Rb-Au-Pb compound RbAu2Pb2 [C2/m, monoclinic] by DFT (r2SCAN) => ρλ product along the least favorable axis 70.7 ×10⁻¹⁶ Ω m²